ScAgBi2 (space group #129) | r2SCAN+rVV10 | shear elastic modulus 22.9 GPa | elastic modulus 61.8 GPa | Poisson ratio (ν) 0.35 | mass per unit volume 9.76 g/cm3 | bulk modulus (K) 67.8 GPa | elastic anisotropy (universal index) 0.42
LuAgO2 (space group P63/mmc) | mBJ (remark: doubtful) | directional harmonic mean hole mass ⟨1/m_h*⟩⁻¹ 1.458 m0
CdHgZn6Se8 (space group #156) | PBEsol (remark: doubtful: the gap is so narrow that the bands may be inverted) | CBM effective mass 0.05 m0
Rb2HgNpBr6 (space group #148) | HSE06 | calculated E_g^dir 1.76 eV
RbMnSbTe3 (space group #11) | r2SCAN+rVV10 | magnitude of the Mn spin magnetic moment with spin-orbit coupling 4.27 μB
MoSe6ICl6 (space group #2) | r2SCAN+U+rVV10 | number of 4d electrons per molybdenum atom in filled states 4.4 | number of 4p electrons per selenium atom in filled states 3.9 | occupied Se 4p band center relative to the valence band maximum -2.95 eV | number of 5p electrons per iodine atom in filled states 4.9 | occupied I 5p band center relative to the valence band maximum -1.82 eV | number of 3p electrons per chlorine atom in filled states 5.3
amorphous Zn16.5Ga16In10.8O56.7 | r2SCAN+rVV10 (remark: a learned potential made the glass; this method failed its lab check; its conductivities tend to be low) | Allen–Feldman κ at 600 K 0.863 W m⁻¹ K⁻¹
Ba2ZrHfO6 (space group Fm-3m) | GW (G0W0 from r2SCAN) | calculated band gap 5.06 eV
Ni5Pt2Cu2 (space group #12) | r²SCAN | (ρλ)_max (worst transport axis) 12.1 ×10⁻¹⁶ Ω m² | current spin polarization 61 %
CoPd4Al5 (space group P4/mmm) | SevenNet-0 (machine-learned potential) | volume 14.0 A^3/atom
K3Cu2HP4O14 (space group P-1) | r²SCAN | bulk modulus 44 GPa
ZnIn3As3Te (space group #160) | G0W0 from r2SCAN (with r2SCAN's spin-orbit coupling added) | calculated minimum direct band gap (G0W0+SOC) 0.62 eV | calculated direct QP gap minus fundamental QP gap (G_0W_0, SOC included) 0.00 eV
cubic AlAs(110)/tetragonal AlInP2(112) [zincblende (110)] junction, lattice match 4 | HSE06 (remark: this method missed its lab check) | VBO (AlAs − AlInP2) 0.10 eV | CBO (AlAs − AlInP2) -0.11 eV
CsMn4O8 (space group #12) | r2SCAN+U | electron effective mass for density of states calculations 2.4 m0 | conduction band effective density of states N_c at 300 K 9.2e+19 per cm³ | spacing of the two lowest conduction bands in the spin channel of the CBM 0.12 eV | ΔE from CBM to opposite-spin CBM 0.33 eV | m_h 2.6 m0 | hole DOS effective mass 3.1 m0
MoAs2 (space group C2/m), +2% biaxial strain in the (010) plane | optB88-vdW | density of states within about 0.2 eV of the Fermi energy 0.392 states/eV per atom
R-3c LaAlO3(10-14) on Pnma Sb2S3(100) | r2SCAN+rVV10 with HSE06 band edges | VBO (LaAlO3 − Sb2S3) -1.95 eV | CBO (LaAlO3 − Sb2S3) 1.51 eV
Cu3AsSeS3 (space group Cm), holes | HSE06 + SOC | Seebeck coefficient at 900 K and a carrier concentration of 1e+18 cm⁻³ 57 μV/K | Seebeck coefficient at 900 K and a carrier concentration of 1e+19 cm⁻³ 242 μV/K | Seebeck coefficient at 900 K and a carrier concentration of 1e+20 cm⁻³ 306 μV/K | Seebeck coefficient at 900 K and a carrier concentration of 1e+21 cm⁻³ 143 μV/K
Ti1.5Nb1.5Se4 (space group #176), configurationally random alloy | r²SCAN | volume 21.9 A^3/atom
Sc5O2 (space group #15) | r²SCAN | net magnetic moment μ 0.00 μ_B/atom
Ca6HfO8 (space group #225) | HSE06 | volume 14.5 A^3/atom
NiPtGe (space group P4/nmm) | r²SCAN (remark: metallic, and in good metals electrons carry most of the heat) | electronic thermal conductivity from the Wiedemann–Franz law at 300 K 64 W m⁻¹ K⁻¹ | B/G 4.58 | longitudinal speed of sound 4.44 km/s | shear sound velocity 1.83 km/s | Debye sound velocity v_D 2.07 km/s | characteristic Debye temperature Θ 258 K | minimum phonon thermal conductivity 0.79 W m⁻¹ K⁻¹
In4AsTe3 (space group I4/mmm) | r2SCAN+rVV10 | shear elastic modulus 25 GPa | elastic modulus 65 GPa
TiO2(B) | r²SCAN | one-dimensional rms displacement of Ti atoms at 0 K 0.038 Å | one-dimensional rms displacement of O atoms at 0 K 0.057 Å
Ti3Ni2Pd3 (space group #71) | r²SCAN | Ni-site V_zz -2.17 ×10²¹ V/m² | EFG asymmetry parameter η at the Ni site 0.69 | Ni quadrupolar coupling constant C_Q (absolute value) 8.48 MHz | highest-frequency Ni NQR line 4.57 MHz